Simulation summary

We ran r²SCAN on intermetallic V2Co2Au [P4/mbm] and found that its states at the Fermi level per eV per atom of its element (V 3d) is 1.12, its states at the Fermi level per eV per atom of its element (Co 3d) is 0.56 and its states at the Fermi level per eV per atom of its element (Au 5d) is 0.21.
When intermetallic Ag2Au6Sn [C2/m] is calculated with r²SCAN, the states at the Fermi level per eV per atom of its element (Ag 4d) is 0.052, the states at the Fermi level per eV per atom of its element (Au 5d) is 0.082, the states at the Fermi level per eV per atom of its element (Sn 5s) is 0.11 and the states at the Fermi level per eV per atom of its element (Sn 5p) is 0.47.
When intermetallic AgGa6Sn [P-1] is calculated with r²SCAN, the states at the Fermi level per eV per atom of its element (Ag 4d) is 0.063, the states at the Fermi level per eV per atom of its element (Ga 4s) is 0.088, the states at the Fermi level per eV per atom of its element (Ga 4p) is 0.29, the states at the Fermi level per eV per atom of its element (Sn 5s) is 0.086 and the states at the Fermi level per eV per atom of its element (Sn 5p) is 0.31.
When Y2TiPt4Si3 (yttrium titanium platinum silicide) [P-4m2] is calculated with r²SCAN, the states at the Fermi level per eV per atom of its element (Y 4d) is 0.85, the states at the Fermi level per eV per atom of its element (Ti 3d) is 1.40, the states at the Fermi level per eV per atom of its element (Pt 5d) is 0.51 and the states at the Fermi level per eV per atom of its element (Si 3p) is 0.44.
When NiRh3Ge [Cmcm] is calculated with r²SCAN, the states at the Fermi level per eV per atom of its element (Ni 3d) is 0.61, the states at the Fermi level per eV per atom of its element (Rh 4d) is 0.73, the states at the Fermi level per eV per atom of its element (Ge 4s) is 0.026 and the states at the Fermi level per eV per atom of its element (Ge 4p) is 0.10.
When TlCr2SnO8 (thallium chromium tin oxide) [C2/m] is calculated with r2SCAN+U, the states at the Fermi level per eV per atom of its element (Tl 6s) is 0.004, the states at the Fermi level per eV per atom of its element (Tl 6p) is 0.056, the states at the Fermi level per eV per atom of its element (Cr 3d) is 0.71, the states at the Fermi level per eV per atom of its element (Sn 5s) is 0.015, the states at the Fermi level per eV per atom of its element (Sn 5p) is 0.040 and the states at the Fermi level per eV per atom of its element (O 2p) is 0.14.
We ran r²SCAN on intermetallic La3Ag3Ga8 [Immm] and found that its states at the Fermi level per eV per atom of its element (La 5d) is 0.34, its states at the Fermi level per eV per atom of its element (La 4f) is 0.068, its states at the Fermi level per eV per atom of its element (Ag 4d) is 0.052, its states at the Fermi level per eV per atom of its element (Ga 4s) is 0.039 and its states at the Fermi level per eV per atom of its element (Ga 4p) is 0.15.
We ran r²SCAN on Sc4Fe3Al16 [P4/mmm] and found that its states at the Fermi level per eV per atom of its element (Sc 3d) is 0.46, its states at the Fermi level per eV per atom of its element (Fe 3d) is 0.86 and its states at the Fermi level per eV per atom of its element (Al 3p) is 0.18.
When CoRuSi (cobalt ruthenium silicide) [P4/nmm] is calculated with r²SCAN, the states at the Fermi level per eV per atom of its element (Co 3d) is 0.90, the states at the Fermi level per eV per atom of its element (Ru 4d) is 0.83 and the states at the Fermi level per eV per atom of its element (Si 3p) is 0.18.
We ran r²SCAN on intermetallic Pd4CuAl5 [P4/mmm] and found that its states at the Fermi level per eV per atom of its element (Pd 4d) is 0.17, its states at the Fermi level per eV per atom of its element (Cu 3d) is 0.065 and its states at the Fermi level per eV per atom of its element (Al 3p) is 0.26.